Crystal, Space group, Method, Result
CuHg(SeO3)2, P21/c, r²SCAN, unit cell volume 593.2 Å³; number of formula units Z 4
CICl2F3, Cmce, r2SCAN+rVV10, unit cell volume 1140 Å³; number of formula units Z 8
orthorhombic LiCrVO4, "Imma, #74", r2SCAN+U, unit cell volume 281.4 Å³; number of atoms in the cell 28; volume per atom 10.05 Å³
wurtzite ZnTe, -, SevenNet-0 (machine-learned potential), unit cell volume (Z = 2) 118.4 Å³
cubic Hf6InGaN, "F-43m, #216", PET-OMat-S (machine-learned potential), unit cell volume (36 atoms) 687.0 Å³
tetragonal CaCo4P3, "P4/mmm, #123", r²SCAN, unit cell volume (Z = 1) 102.6 Å³
trigonal TaNbS4, "P-3m1, #164", r2SCAN+D3(BJ), unit cell volume 234.4 Å³; number of formula units Z 2
monoclinic Mg2FeTi3N6, "C2/m, #12", r²SCAN, unit cell volume 231.6 Å³; number of formula units Z 2; volume per atom 9.650 Å³
tetragonal Au4Sn, "I4/m, #87", r²SCAN, unit cell volume 186.1 Å³; number of formula units Z 2; volume per atom 18.61 Å³
monoclinic La2Zr2O7, "C2/m, #12", PET-OMAD-S (machine-learned potential), unit cell volume 404.4 Å³; number of atoms in the cell 22; volume per atom 18.38 Å³
EuAuTeF, P4/nmm, r²SCAN, unit cell volume (8 atoms) 174.8 Å³; volume per atom 21.85 Å³
orthorhombic MnRhO3, "Pna21, #33", r2SCAN+U, unit cell volume 201.4 Å³; number of atoms in the cell 20
tetragonal MgZn4SSe4, "I-4m2, #119", optB88-vdW, unit cell volume (20 atoms) 466.8 Å³
tetragonal Y2RuMg, "P4/mmm, #123", r²SCAN, unit cell volume 96.90 Å³; number of formula units Z 1
hcp Zn, "P63/mmc, #194", rev-vdW-DF2, unit cell volume (2 atoms) 30.30 Å³
monoclinic SrPbMgO2ICl, "Cm, #8", r²SCAN, unit cell volume (14 atoms) 328.8 Å³
Hf2InN, P63/mmc, r²SCAN, unit cell volume (Z = 2) 133.8 Å³; volume per atom 16.73 Å³
monoclinic Cu2GeSe3, "Cm, #8", PBE+D3(BJ), unit cell volume 526.8 Å³; number of formula units Z 4
cubic K4SnS4, "P-43m, #215", revPBE, unit cell volume 303.5 Å³; number of atoms in the cell 9; volume per atom 33.73 Å³
tetragonal Ca2BiH2, "I4/mmm, #139", PBEsol, unit cell volume (Z = 2) 189.7 Å³; volume per atom 18.97 Å³
cubic Ca6TiO8, "Fm-3m, #225", PET-OMat-S (machine-learned potential), unit cell volume 857.5 Å³; number of formula units Z 4
orthorhombic Al5O6(AsO4), "Pmn21, #31", r²SCAN, unit cell volume 372.2 Å³; number of formula units Z 2; volume per atom 11.63 Å³
orthorhombic UNiGe, "Pnma, #62", r²SCAN, unit cell volume (12 atoms) 215.2 Å³
tetragonal TiCoAl2, "P4/mmm, #123", TM, unit cell volume (Z = 1) 53.99 Å³; volume per atom 13.50 Å³